DFT results

1T-PtS₂, selenium on the sulfur site (Se_S), under the most favorable growth conditions for the defect; r2SCAN+rVV10 with HSE06 band edges; defect formation energy at mid-gap 0.02 eV
ZnInGaO₄ [R3m, rhombohedral], lithium on the gallium site (Li_Ga), under the most favorable growth conditions for the defect; r2SCAN with HSE06 band edges; defect formation energy at mid-gap 2.41 eV
ordered Sr₀.₅Ca₀.₅O [I4₁/amd, tetragonal], nitrogen on the oxygen site (N_O), under the most favorable growth conditions for the defect; r2SCAN with HSE06 band edges; defect formation energy at mid-gap 1.00 eV
AsS [Pbcn, orthorhombic], phosphorus on the sulfur site (P_S), position 8d, fractional coordinates 0.12, 0.07, 0.67, growth limit with the lowest E_form for this defect; r2SCAN+rVV10 with HSE06 band edges (remark: further charges may be stable); defect formation energy at mid-gap 0.76 eV
wolframite-type MgMoO₄, fluorine on the oxygen site (F_O), 4g site at (0.28, 0.39, 0.06), under growth conditions most favorable to the defect; r2SCAN with HSE06 band edges (remark: further charges may be stable); defect formation energy at mid-gap -0.67 eV
heidornite (Na₂Ca₃B₅O₈(SO₄)₂(OH)₂Cl), lanthanum on the calcium site (La_Ca), Wyckoff position 8f (0.09, 0.26, 0.6), at the chemical potential limit most favorable to the defect; r2SCAN with HSE06 band edges; defect formation energy at mid-gap 1.22 eV
CuGaTeSe [Cc, monoclinic], tellurium-site vacancy (V_Te), under the most favorable growth conditions for the defect; r2SCAN+rVV10 with HSE06 band edges (remark: further charges may be stable); defect formation energy at mid-gap 2.15 eV
BaTaF₇ [Pa3̄, cubic], fluorine-site vacancy (V_F), position 24d, fractional coordinates 0.1, 0.13, 0.77, growth limit with the lowest E_form for this defect; r2SCAN with HSE06 band edges; defect formation energy at mid-gap -1.57 eV